First-principles data

When AgBaAsS4 (space group I-4, no. 82) is calculated with r2SCAN+rVV10, the electron band mass is 2.70 m0.
When Ga2CuAgTe2S2 (space group C2, no. 5) is calculated with hybrid DFT (HSE06), the electron band mass is 0.13 m0.
When C3H9In (space group P42/n, no. 86) (at p = 3 GPa) is calculated with DFT (LDA), the electron band mass is 0.82 m0.
We ran N12 on Na2BaSrP2 (space group P-4m2) and found that its electron band mass is 0.23 m0.
When Ag2KPSe4 (space group I-42m, no. 121) is calculated with r2SCAN+rVV10, the electron band mass is 0.20 m0.
When Ca2SrTeN4 (space group Pmn21, no. 31) is calculated with DFT (PBEsol), the electron band mass is 0.34 m0.
We ran rVV10 on C6H2F2N2O (space group P212121, no. 19) and found that its electron band mass is 4.24 m0.
We ran DFT (r2SCAN) on SiO2 (space group Cmce, no. 64) and found that its electron band mass is 0.61 m0. When SiO2 (amorphous) is measured, the electron mass is 0.5 m_e (film, tunnelling effective mass, thermally grown thin oxide, Fowler-Nordheim tunnelling).
We ran DFT (PBEsol) on ordered Cs0.5Rb0.5ZnAs (space group P-3m1, no. 164) and found that its electron band mass is 0.04 m0.
When ordered RbSr0.5Ca0.5Br3 (space group P21/c, no. 14) is calculated with r2SCAN+rVV10, the electron band mass is 0.36 m0.
When CaSr2Cs3Cl9 (space group P-3m1, no. 164) is calculated with r2SCAN+rVV10, the electron band mass is 0.42 m0.
We ran DFT (PBEsol) on Bi2CsF7 (space group Cmmm, no. 65) and found that its electron band mass is 0.58 m0.
When KCsGeCl6 (space group F-43m, no. 216) is calculated with DFT (LDA), the electron band mass is 0.54 m0.
We ran DFT (r2SCAN) on ScYSe3 (space group Cmcm, no. 63) and found that its electron band mass is 0.61 m0.
When BiAsSe3 (space group R3m, no. 160) is calculated with r2SCAN+rVV10, the electron band mass is 0.24 m0.
We ran r2SCAN+U on CoBiO3 (space group Pnma, no. 62) and found that its electron band mass is 7.10 m0.
We ran DFT (r2SCAN) on Al2Ga3N3O3 (space group Pmm2) and found that its electron band mass is 0.29 m0.
We ran AM05 on ordered NaTa0.5Nb0.5O3 (space group Imm2, no. 44) and found that its electron band mass is 0.46 m0.
We ran r2SCAN+U+rVV10 on MnBiKBr6 (space group P-31c, no. 163) and found that its electron band mass is 2.20 m0.
When SrZnOS (space group P63mc) is calculated with DFT (r2SCAN), the electron band mass is 0.28 m0.
When Sb2TeSe2 (space group R3m, no. 160) is calculated with HSE06 + SOC, the electron band mass is 0.19 m0.
We ran r2SCAN+U on CrIn2Na3O6 (space group C2/m, no. 12) and found that its electron band mass is 0.38 m0.
When BaSiN2 (space group Pnma, no. 62) is calculated with DFT (r2SCAN), the electron band mass is 1.00 m0.
We ran DFT (r2SCAN) on RuScSbO6 (space group P42nm, no. 102) and found that its electron band mass is 4.50 m0.